Calculated properties

DFT-r2SCAN gives Pd27Te5 (F-43m) a calculated bandgap energy of 0.0 eV.